DFT results

Within the study of adsorption in HSE06+D4 (starting from r2SCAN's structures), the (001) surface of Ti3TaIn2 (P4/mmm) is found to have an adsorption energy of OH by HSE06+D4 of -1.85 eV, an adsorption energy of Cl by HSE06+D4 of -2.95 eV and an adsorption energy of Cl less that of OH by HSE06+D4 of -1.10 eV.